Computed values

With r²SCAN+rVV10, we obtain for CH6Cl3HgN (P3_2) an E_hull of 37 meV per atom, a cohesive energy of 3.18 eV per atom, a ρ of 3.39 g/cm3 and a formation energy E_f calculated with spin–orbit coupling (SOC) of -0.580 eV per atom.

Calculations on Cs6O(AsO4)Br (F-43m) with r²SCAN+rVV10 yield an E_hull of 54 meV per atom, a cohesive energy of 3.54 eV per atom and a ρ of 4.42 g/cm3.

With r²SCAN+rVV10, we obtain for ThBa3Se5S2 (Imm2) an E_hull of 33 meV per atom, a cohesive energy of 4.92 eV per atom, a ρ of 5.41 g/cm3 and a formation energy E_f calculated with spin–orbit coupling (SOC) of -1.946 eV per atom.

Calculations on delta-Ho2S3 with DFT (r2SCAN) (remark: 4f levels left out) yield an E_hull of 8 meV per atom and a ρ of 6.05 g/cm3. Measurements on it find a density of 5.92 g/cm³ (monoclinic).

With r²SCAN+U, we obtain for VNb2O6 (P4_2/mnm) an E_hull of 0.0 meV per atom and a ρ of 5.32 g/cm3.

Calculations on MgBaRb2Cl6 (P2_1/c) with r²SCAN+rVV10 yield an E_hull of 60 meV per atom, a cohesive energy of 3.82 eV per atom and a ρ of 2.98 g/cm3.

Calculations on YbBrCl2 (C2/m) with r²SCAN+rVV10 yield an E_hull of 0.0 meV per atom, a cohesive energy of 3.81 eV per atom, a ρ of 4.50 g/cm3 and a formation energy E_f calculated with spin–orbit coupling (SOC) of -2.247 eV per atom.

Calculations on VTaSe3 (C2/m) with r²SCAN+rVV10 yield an E_hull of 196 meV per atom, a cohesive energy of 5.10 eV per atom, a ρ of 7.21 g/cm3 and a formation energy E_f calculated with spin–orbit coupling (SOC) of -0.824 eV per atom.